Simulation summary

According to r2SCAN meta-GGA, V₇Ge [Pm3̄] has an absorption of a small sphere in water (400 to 700 nm) of 11 μm²/μm³ and an absorption of a small sphere in water (700 to 1350 nm) of 3.5 μm²/μm³.

At the r2SCAN meta-GGA level, Sc₂PdAl [P4/mmm] shows an absorption of a small sphere in water (400 to 700 nm) of 20 μm²/μm³ and an absorption of a small sphere in water (700 to 1350 nm) of 5.7 μm²/μm³.

At the r2SCAN meta-GGA level, ordered Mg₀.₅Zn₀.₅Pd₇ [P4/mmm] shows an absorption of a small sphere in water (400 to 700 nm) of 17 μm²/μm³ and an absorption of a small sphere in water (700 to 1350 nm) of 3.2 μm²/μm³.

At the r2SCAN meta-GGA level, Nb₉Ni₄Ge [I4/mcm] shows an absorption of a small sphere in water (400 to 700 nm) of 11 μm²/μm³ and an absorption of a small sphere in water (700 to 1350 nm) of 3.1 μm²/μm³.